Computed values

NbZnF6 (space group P312, #149) was studied in PBEsol, where its unit cell volume (Z = 1) equals 103.0 Å³.
Within r²SCAN, ZrCaAs2 (space group R-3m, #166) is found to have a unit cell volume (hexagonal axes) of 277.1 Å³ and a number of formula units Z of 3.